Simulation summary

When AlTlCu2SeS3 (P1) is calculated with DFT (LDA) (remark: doubtful: the gap is so narrow that the bands may be crossed or inverted), the computed Eg^dir is 0.094 eV.